DFT results

formula, symmetry, functional, remark, mean Fermi velocity [10⁵ m/s]
L12 PtCu3, -, TM, doubtful, 5.069
LaYAl2, P4/mmm, LDA (VWN), doubtful, 4.238
Cu2InGa, P4/mmm, HSE06, doubtful, 10.21